Calculated properties

ScRh2Cu (space group P4/mmm)
functional: r2SCAN
nearest neighbours (Rh–Cu): 2.69 Å
nearest neighbours (Sc–Rh): 2.69 Å

Y6Pd2Ag (space group Immm)
functional: r2SCAN
mean Bader basin volume (Y): 22.1 Å³
mean Bader basin volume (Pd): 31.8 Å³
mean Bader basin volume (Ag): 40.6 Å³

Hf3Zr2N4 (space group C2/m)
functional: r2SCAN
elastic constant (C46): 2.6 GPa

SnGe3S2Te2 (space group Cm)
functional: HSE06
computed band gap: 0.55 eV